DFT results

1. Na2LiSb (P63/mmc): r²SCAN+rVV10 bulk over shear modulus 1.27, longitudinal sound speed 4.20 km/s, transverse sound speed 2.60 km/s, mean sound speed 2.87 km/s, Debye temperature 291 K, minimum lattice thermal conductivity 0.61 W/(m K)
2. Bi₆SiTe₁₀ (R3̄m): r²SCAN+rVV10 elastic constant (C11) 73.7 GPa, elastic constant (C12) 17.8 GPa, elastic constant (C13) 18.9 GPa, elastic constant (C33) 35.2 GPa, elastic constant (C44) 21.1 GPa, elastic constant (C14) -10.6 GPa
3. As₂MgP₂ (P4₁2₁2), temperature: 900, bands: hse06, carriers: electrons, doping: 19: strained cells' levels (r²SCAN, without spin-orbit coupling) electrons' deformation potential 2.4 eV
4. AsFO (Pna2₁): r²SCAN+D3(BJ) lattice constant a 5.961 Å, lattice constant b 7.775 Å, lattice constant c 4.326 Å
5. MgFeCrO4 (Imma): r²SCAN+U gap slope with pressure -10.8 meV/GPa, calculated gap slope with log volume 1.95 eV, calculated least direct gap slope with log volume 1.95 eV, log moment slope with log volume 0.15, hydrostatic bulk modulus 180 GPa
6. I-42d MgSiAs2(110) on I-42d ZnGeAs2(110): r²SCAN+rVV10 (remark: not checked against measurements) valence offset (film less substrate) -0.60 eV, conduction offset (film less substrate) 0.25 eV
7. Be₂GeP₄Si (I4̄), holes: r²SCAN + spin-orbit coupling Seebeck coefficient at 900 K (doping 1e+18 per cm³) 674 μV/K, Seebeck coefficient at 900 K (doping 1e+19 per cm³) 485 μV/K, Seebeck coefficient at 900 K (doping 1e+20 per cm³) 291 μV/K, Seebeck coefficient at 900 K (doping 1e+21 per cm³) 118 μV/K
8. AsCs₂HSn (P2₁/m): r²SCAN+rVV10 volume 34.1 Å³ per atom
9. MoPtRhTa (Pmmm): r²SCAN electrons per atom (filled shells, Ta 5d) 3.9, band centre from the Fermi level (filled shells, Ta 5d) -2.91 eV, electrons per atom (filled shells, Mo 4d) 5.3, band centre from the Fermi level (filled shells, Mo 4d) -2.58 eV, electrons per atom (filled shells, Rh 4d) 8.2, band centre from the Fermi level (filled shells, Rh 4d) -3.13 eV
10. BaNb₇O₉(001)/niobium arsenide (001) junction: r²SCAN+rVV10 shortest distance across 2.16 Å
11. OZn (P3m1): r²SCAN largest shear thickness coupling k2 12.7 %, largest clamped film e31f 1.07 C/m², largest harvesting figure 12.8 GPa
12. BaMg9Al3 (C2/m): r²SCAN field gradient Vzz (Ba) -2.02 ×10²¹ V/m², field gradient's asymmetry (Ba) 0.17, quadrupole coupling size (Ba) 11.6 MHz, highest NQR line (Ba) 5.80 MHz